Within PBEsol, MoGeSi (space group F222) is found to have a cell volume of 337.3 Å³ and a number of atoms in the cell of 24.
HfMoFe (space group Imma) was studied in SevenNet-0 (machine-learned potential), where its cell volume equals 193.5 Å³, its number of formula units Z equals 4 and its volume per atom equals 16.12 Å³.
Within r2SCAN+rVV10, orthorhombic Tb2Se3 (terbium(III) selenide) (space group Fddd) is found to have a cell volume (Z = 16) of 2310 Å³.
Within PBEsol, rhombohedral lanthanum cerium hydride LaCeH6 (space group R-3m) is found to have a cell volume (hexagonal axes, 24 atoms) of 240.0 Å³.
Within HSE06, tetragonal cadmium beryllium sulfide Cd2Be3S5 (space group I-4m2) is found to have a cell volume V of 364.3 Å³ and a number of formula units Z of 2.
Ba4Cu3O7 (space group P42/mmc) was studied in r2SCAN+U, where its unit cell volume equals 479.9 Å³, its number of formula units Z equals 2 and its volume per atom equals 17.14 Å³.
Within HSE06, tetragonal strontium manganese tin germanide Sr4Mn4Sn3Ge (space group I4mm) (remark: not the ground state; doubtful) is found to have a volume of the unit cell of 678.8 Å³, a number of formula units Z of 2 and a volume per atom of 28.28 Å³.
Within r2SCAN, tetragonal platinum titanium oxide PtTi9O20 (space group I-4) is found to have a volume of the conventional unit cell (60 atoms) of 690.0 Å³.
Within r2SCAN, triclinic intermetallic Ag4Cu5 (space group P-1) is found to have a volume of the conventional unit cell (9 atoms) of 127.4 Å³.
tetragonal intermetallic AlLaSn (space group P4/nmm) was studied in optB86b-vdW, where its cell volume V equals 159.5 Å³ and its number of atoms in the cell equals 6.
Within PBE, orthorhombic ordered Ti0.5Zr0.5O2 (space group Pmmn) is found to have a unit cell volume of 130.3 Å³ and a number of atoms in the cell of 12.
Within PBEsol, trigonal intermetallic Ni2CoInBi (space group P3m1) is found to have a volume of the unit cell of 85.40 Å³, a number of atoms in the cell of 5 and a volume per atom of 17.08 Å³.
tetragonal intermetallic Mo4IrRhCu2 (space group P4/mmm) was studied in HSE06, where its unit cell volume equals 111.8 Å³, its number of atoms in the cell equals 8 and its volume per atom equals 13.98 Å³.
tetragonal BeSiAs2 (space group P-4m2) was studied in r2SCAN, where its cell volume (Z = 1) equals 75.56 Å³.
Within r2SCAN+rVV10, triclinic TaSb3O7 (space group P-1) is found to have a volume of the unit cell of 642.0 Å³ and a number of atoms in the cell of 44.
Co2Ag3Cu3 (space group C2/m) was studied in MACE-MPA-0 (machine-learned potential), where its conventional cell volume (Z = 2) equals 227.2 Å³ and its volume per atom equals 14.20 Å³.
L12 AlPt3 was studied in SevenNet-0 (machine-learned potential), where its cell volume V (Z = 1) equals 60.44 Å³ and its volume per atom equals 15.11 Å³.
YPd2Sn (space group Fm-3m) was studied in PBEsol, where its cell volume (Z = 4) equals 299.8 Å³ and its volume per atom equals 18.74 Å³.
cubic AlN (aluminum nitride) (space group F-43m) was studied in PET-MAD-S 1.6 (machine-learned potential), where its volume of the unit cell (Z = 4) equals 83.47 Å³.
tetragonal PbBiSbTe4 (space group I-4m2) was studied in MACE-MPA-0 (machine-learned potential), where its unit cell volume (Z = 2) equals 505.7 Å³ and its volume per atom equals 36.12 Å³.
monoclinic thallium vanadium oxide TlV4O10 (space group C2/m) was studied in r2SCAN, where its unit-cell volume (Z = 2) equals 405.6 Å³.
CuS2 (space group Pa-3) was studied in PBEsol, where its volume of the conventional unit cell (Z = 4) equals 185.8 Å³.
triclinic barium tin phosphide BaSn7P10 (space group P1) was studied in PBEsol, where its unit-cell volume equals 453.0 Å³, its number of atoms in the cell equals 18 and its volume per atom equals 25.17 Å³.
trigonal GeSnS2Te2 (space group P-3m1) was studied in rev-vdW-DF2, where its volume of the conventional unit cell (6 atoms) equals 153.3 Å³.